DFT results

With r2SCAN+D3(BJ), we obtain for hexagonal WMoS4 (P-6m2) a volume of the unit cell (6 atoms) of 107.6 Å³ and a volume per atom of 17.93 Å³.
Calculations on LuScH2O2Se2 (Pm) with MACE-MPA-0+D3(BJ) (machine-learned potential) yield a volume of the unit cell (8 atoms) of 117.0 Å³.
With BEEF-vdW, we obtain for tetragonal NaBH4 (sodium borohydride) (P42/nmc) a conventional cell volume of 111.6 Å³ and a number of atoms in the cell of 12.
With DFT (LDA), we obtain for tetragonal MgHf2Zr (P4mm) a volume of the conventional unit cell (Z = 1) of 84.59 Å³ and a volume per atom of 21.15 Å³.
With DFT (LDA), we obtain for monoclinic NaCrO2 (sodium chromite) (C2/m) a unit cell volume (Z = 2) of 76.01 Å³ and a volume per atom of 9.502 Å³.
With DFT-PBEsol, we obtain for orthorhombic BaMg6AgAu3 (Amm2) a cell volume V (Z = 2) of 472.7 Å³ and a volume per atom of 21.48 Å³.
Calculations on Cu2NiSn (Cmcm) with SevenNet-0 (machine-learned potential) yield a cell volume of 220.5 Å³ and a number of formula units Z of 4.
With r2SCAN+rVV10, we obtain for VTe2 (P63mc) a unit-cell volume (Z = 2) of 158.4 Å³ and a volume per atom of 26.40 Å³.
Calculations on rhombohedral Pb2La2ZnW2O12 (R-3) with DFT-PBEsol yield a unit cell volume (hexagonal axes, 57 atoms) of 737.9 Å³ and a volume per atom of 12.95 Å³.
With DFT (LDA), we obtain for orthorhombic CO2 (carbon dioxide) (Pbcn) a unit-cell volume of 141.2 Å³ and a number of formula units Z of 4.
With SevenNet-l3i5 (machine-learned potential), we obtain for monoclinic LiScVS4 (P2/m) a cell volume V (7 atoms) of 133.6 Å³.
Calculations on tetragonal Sc2Pd9Ga (P4/mmm) with DFT-PBEsol yield a conventional cell volume of 180.1 Å³ and a number of atoms in the cell of 12.
With PET-OMat-S (machine-learned potential), we obtain for orthorhombic FePd2Pt (Pmmm) a conventional cell volume of 56.66 Å³ and a number of atoms in the cell of 4.
Calculations on rhombohedral Na2SnGeBr6 (R3) with r2SCAN+rVV10 yield a unit cell volume (hexagonal axes) of 959.4 Å³ and a number of formula units Z of 3.
With revTPSS, we obtain for orthorhombic Ba2SmInSe5 (Cmc21) a volume of the conventional unit cell of 1090 Å³ and a number of atoms in the cell of 36.
Calculations on rock-salt CaO (Fm-3m) with vdW-DF3-opt2 yield a unit cell volume (Z = 4) of 109.3 Å³.
Calculations on cubic Mg3CdPt4In4 (P-43m) with HISS yield a unit-cell volume of 254.6 Å³ and a number of formula units Z of 1.
Calculations on orthorhombic Co7Hg5C3 (Pmma) with DFT-PBE yield a unit cell volume of 396.0 Å³ and a number of atoms in the cell of 30.
Calculations on monoclinic (H3O)2SO4·6H2O (Cc) with r2SCAN+rVV10 yield a volume of the unit cell (124 atoms) of 1099 Å³ and a volume per atom of 8.860 Å³.
Calculations on monoclinic Sr2Pt2Al3 (C2/m) with DFT-HSE06 yield a unit cell volume of 311.7 Å³, a number of formula units Z of 2 and a volume per atom of 22.26 Å³.
With DFT (LDA), we obtain for orthorhombic YTlGe (Cmcm) a volume of the unit cell (Z = 4) of 271.8 Å³.
Calculations on GdMgTl (P63mc) with DFT-r2SCAN yield a cell volume of 154.1 Å³ and a number of atoms in the cell of 6.
With DFT-r2SCAN, we obtain for monoclinic Ba2Sr3Pd2 (C2/m) a volume of the unit cell of 567.3 Å³ and a number of atoms in the cell of 14.
With r2SCAN+rVV10, we obtain for orthorhombic Zn4TlAs3 (Amm2) a unit-cell volume (16 atoms) of 348.5 Å³.